DFT results

| Crystal | Space group | Case | Theory | Remark | Result | lab value |
|---|---|---|---|---|---|---|
| Nb-Ir-Co compound NbIr<sub>2</sub>Co | Ama2, #40 | - | r2SCAN meta-GGA | - | heat of formation -0.44 eV atom⁻¹ | - |
| Li3At2Cl | Imm2 | - | r²SCAN shifted to the HSE06 gap+SOC | - | n<sub>a</sub>(589 nm) 1.95; real part of the refractive index for E ∥ b at 589 nm 1.95; refractive index along the c axis at 589 nm 1.96 | - |
| lanthanum rhodium palladium boride La<sub>2</sub>Rh<sub>2</sub>Pd<sub>4</sub>B | P4/mmm, #123 | - | r2SCAN meta-GGA | - | plasma energy 3.30 eV; square root of the mean-square Fermi velocity 5.93 ×10⁵ m/s; ρ<sub>0λ</sub> product 28.9 ×10⁻¹⁶ Ω m²; minimum unscreened plasma frequency 2.45 eV; plasma frequency along the direction where it is highest 3.65 eV; ρ × λ (best axis) 23.5 ×10⁻¹⁶ Ω m² | - |
| chalcopyrite BeGeP<sub>2</sub> | - | Co<sub>Ge</sub> defect | r²SCAN with HSE06 band edges | - | transition level ε(0/+) measured from the VBM 0.22 eV; transition level ε(0/+) measured down from the CBM 1.40 eV; transition level ε(-/0) measured from the VBM 0.66 eV; transition level ε(-/0) measured down from the CBM 0.96 eV; transition level ε(2-/-) measured from the VBM 1.16 eV; transition level ε(2-/-) measured down from the CBM 0.46 eV | - |
| TeSe<sub>5</sub> | C2, #5 | negative charge carriers (e⁻) | PBEsol on HSE06 bands+SOC | The mobility isn't shown to be converged with the carriers' mesh of wavevectors | charge-carrier drift mobility μ at a temperature of 300 K 360 cm²/(V s); weighted mobility μ<sub>w</sub> at 300 K 75 cm²/(V s); diffusion constant at 300 K 9.3 cm²/s; momentum relaxation time at 300 K 47 fs; 300 K effective mass for conductivity calculations 0.23 m_e; multivalley density of states effective mass (300 K) 0.35 m_e | - |
| Zr<sub>2</sub>Se(010) on MgI<sub>2</sub>(0001) | - | - | r²SCAN+rVV10 | this method failed a lab check: work of separation | ideal work of separation 0.358 J m-2 | - |
| MgMoN2 | P63/mmc | electrons | r²SCAN+SOC | The undoped crystal's own electrons and holes change the coefficient by 10 μV/K or more up to 10¹⁹ per cm³ at 900 K, and the second set's often at heavier doping and lower temperature too. Those values hang on the gap, and on giving electrons and holes the same relaxation time. r2SCAN usually makes a gap too narrow. HSE06 gives these bands a gap of 1.24 eV | 900 K Seebeck coefficient when doped to 1e+18 carriers per cubic centimeter -302 μV K⁻¹; 900 K Seebeck coefficient when doped to 1e+19 carriers per cubic centimeter -509 μV K⁻¹; 900 K Seebeck coefficient when doped to 1e+20 carriers per cubic centimeter -322 μV K⁻¹; 900 K Seebeck coefficient when doped to 1e+21 carriers per cubic centimeter -139 μV K⁻¹ | - |
| CsNa2Si17 | Fd-3m | - | r2SCAN meta-GGA | metallic, and in good metals electrons carry most of the heat | bulk/shear modulus ratio 1.38; v<sub>l</sub> 7.69 km s⁻¹; shear sound velocity 4.67 km s⁻¹; mean acoustic wave velocity 5.16 km s⁻¹; θ<sub>D</sub> 565 K; minimal lattice thermal conductivity (k<sub>min</sub>) 1.3 W/(m·K) | Debye temperature = 416 K (type-II clathrate, single crystal, single-crystal X-ray diffraction) |
| Al(111) on trigonal Pr<sub>2</sub>O<sub>3</sub>(0001) | - | - | r²SCAN+rVV10 | - | shortest distance across the interface 1.82 angstrom; interface dipole Δ 1.14 eV | - |
| Rb2Pb4O7 | P-1 | (01-1) surface, ending in 2 Rb over O, from the bulk band edges | HSE06 hybrid DFT | - | surface electron affinity (EA) 2.29 eV | - |
| Y3Rh3Ga8 | Immm | - | r2SCAN meta-GGA | - | pressure coefficient dω/dp of the highest optical phonon 3.5 cm-1/GPa; mode gamma of the highest-energy phonon 1.49; minimum mode Grüneisen parameter for frequencies at or above 50 cm-1 1.0; B<sub>0</sub> 104 GPa | - |
| sodium silver copper chloride Na<sub>2</sub>AgCuCl<sub>4</sub> | Pmn2<sub>1</sub>, #31 | - | r²SCAN+rVV10 | - | convex hull distance ΔE<sub>hull</sub> 70 meV/atom; crystal binding energy relative to isolated atoms 3.18 eV atom⁻¹; D<sub>calc</sub> 3.49 g cm⁻³ | - |
| BaSr2CrF8 | P-1 | - | r²SCAN+U shifted to the HSE06 gap | - | static index of refraction (electronic only) 1.48; ion-clamped dielectric constant 2.20; real refractive index (589 nm) 1.49; long-wavelength birefringence 0.014; Δn at 589 nm 0.014; Abbe value 86 | - |
| Pt-Cu-Au compound PtCu<sub>4</sub>Au | Pmmm, #47 | - | r2SCAN meta-GGA | - | plasma energy 6.38 eV; square root of the mean-square Fermi velocity 8.48 ×10⁵ m/s; ρ<sub>0λ</sub> product 10.7 ×10⁻¹⁶ Ω m²; minimum unscreened plasma frequency 6.30 eV; plasma frequency along the direction where it is highest 6.47 eV; ρ × λ (best axis) 9.93 ×10⁻¹⁶ Ω m² | - |
| WNiRhPt3 | Cmcm | - | r2SCAN meta-GGA | - | EFG asymmetry (Rh) 0.99 | - |
| Sc-Au-Ga compound Sc<sub>3</sub>Au<sub>2</sub>Ga<sub>4</sub> | C2/m, #12 | - | r2SCAN meta-GGA | - | modulus of rigidity (G) 54.6 GPa; Young's modulus E 139 GPa; Poisson coefficient 0.27; D<sub>calc</sub> 8.20 g cm⁻³; bulk modulus (K) 96.8 GPa; universal elastic anisotropy index 0.26 | - |
| uranium rhenium boride UReB<sub>3</sub> | P6<sub>3</sub>/mmc, #194 | - | r2SCAN meta-GGA | - | occupation n_2p per B atom 2.3; occupied B 2p band centre relative to E<sub>F</sub> -4.02 eV | - |
| potassium iron fluoride K<sub>2</sub>FeF<sub>5</sub> | C2/m, #12 | neutral V<sub>Fe</sub> defect, at the Fe-rich extreme | r²SCAN+U | - | defect formation enthalpy ΔH<sub>f</sub> 11.79 eV | - |
| Bi2W2O9 | Pbcn | Bi vacancy | r²SCAN with HSE06 band edges | further charges may be stable | transition level ε(2+/3+) measured from the VBM 0.56 eV; transition level ε(2+/3+) measured down from the CBM 3.00 eV; transition level ε(+/2+) measured from the VBM 0.90 eV; transition level ε(+/2+) measured down from the CBM 2.67 eV; transition level ε(3-/+) measured from the VBM 1.29 eV; transition level ε(3-/+) measured down from the CBM 2.28 eV | - |
| Mg-Ni-Sn compound Mg<sub>3</sub>Ni<sub>8</sub>Sn | R3m, #160 | Sn-119 Moessbauer spectrometry | r2SCAN meta-GGA | - | Sn IS vs. CaSnO<sub>3</sub> or SnO<sub>2</sub> 1.63 mm/s; nuclear quadrupole splitting of Sn -0.13 mm/s; principal component of the electric field gradient at the tin site 1.60 ×10²¹ V/m²; EFG asymmetry (Sn) 0.00 | - |
| delafossite InAgO<sub>2</sub> | - | - | r²SCAN+SOC | The undoped crystal's own electrons and holes change the coefficient by 10 μV/K or more up to 10¹⁸ per cm³ at 600 K and up to 10¹⁹ at 900 K, and the second set's often at heavier doping and lower temperature too. Those values, of which some even have their sign reversed, hang on the gap, and on giving electrons and holes the same relaxation time. r2SCAN usually makes a gap too narrow. HSE06 gives these bands a gap of 1.61 eV | intrinsic thermopower at 600 K with a scattering rate proportional to the density of states -557 μV K⁻¹; intrinsic thermopower at 900 K with a scattering rate proportional to the density of states -367 μV K⁻¹ | - |
| GeO | Pbcm, #57 | p-type conduction | r²SCAN+SOC | - | 300 K Seebeck coefficient when doped to 1e+18 carriers per cubic centimeter 622 μV K⁻¹; 300 K Seebeck coefficient when doped to 1e+19 carriers per cubic centimeter 424 μV K⁻¹; 300 K Seebeck coefficient when doped to 1e+20 carriers per cubic centimeter 229 μV K⁻¹; 300 K Seebeck coefficient when doped to 1e+21 carriers per cubic centimeter 66 μV K⁻¹ | - |
| NiZn<sub>2</sub>SeO<sub>6</sub> | C2/c, #15 | - | r²SCAN+U and HSE06 | - | highest longitudinal-optic (LO) polar mode frequency 755 cm⁻¹ | - |
| tantalum telluride Ta<sub>5</sub>Te<sub>2</sub> | I4/mmm, #139 | (001) face, Te termination above Ta | r²SCAN+rVV10 | - | work function Φ 3.84 eV | - |
| VS<sub>2</sub>O<sub>8</sub> | C2/m, #12 | at a temperature of 300 K | r²SCAN+U+rVV10 | - | median group velocity of heat-carrying phonons 3.0 km s⁻¹ | - |
| strontium plutonium chloride Sr<sub>2</sub>PuCl<sub>8</sub> | C2/m, #12 | - | r²SCAN+U | - | energy separation between the spin-up and spin-down valence band maxima 0.09 eV; energy separation between the spin-up and spin-down conduction band minima 1.04 eV | - |
| sodium indium bromide Na<sub>4</sub>InBr<sub>5</sub> | - | (100) thin film, film thickness ~14 Å, {310}-oriented with respect to the parent cubic axes | HISS | - | theoretical direct band gap 3.167 eV | - |
| lanthanum iron boride La<sub>3</sub>Fe<sub>7</sub>B<sub>2</sub> | R-3m, #166 | - | r2SCAN meta-GGA | - | principal component of the electric field gradient at the boron site -0.06 ×10²¹ V/m²; EFG asymmetry (B) 0.00; magnitude of e²qQ/h at the B site 0.058 MHz; highest ν<sub>NQR</sub>(B) 0.029 MHz | - |
| Mo4Ag | I4/m | - | r2SCAN meta-GGA | - | D(E) averaged from about 0.2 eV below to about 0.2 eV above E<sub>F</sub> 0.903 states/eV per atom; isotropically averaged Drude plasma energy 4.571 eV; in-plane Drude plasma frequency 4.341 eV; c-axis Drude plasma frequency 4.997 eV; direction-averaged ρλ 9.810 10⁻¹⁶ Ω m²; basal-plane resistivity scaling figure of merit (ρ<sub>0λ</sub>) 11.02 10⁻¹⁶ Ω m² | - |
| HgBa<sub>2</sub>Te<sub>2</sub>F<sub>2</sub> | P-4m2, #115 | - | r²SCAN+rVV10 | - | m<sub>h</sub> (∥ ab) 0.58 m_e; m<sub>h</sub>* along c 36 m_e | - |
| zinc gallium chromium selenide Zn<sub>2</sub>GaCr<sub>3</sub>Se<sub>8</sub> | R-3m, #166 | at a temperature of 300 K | r2SCAN meta-GGA | - | size of cubic forces relative to harmonic forces in per cent for classical thermal motion 17; Γ<sub>4ph</sub> as a percentage of Γ<sub>total</sub> for heat-carrying phonons 6; coherence contribution to lattice thermal conductivity in percent 3 | - |
| Ca-Au-Ga compound CaAu<sub>3</sub>Ga<sub>3</sub> | P2<sub>1</sub>/m, #11 | - | r2SCAN meta-GGA | - | heat of formation -0.46 eV atom⁻¹ | - |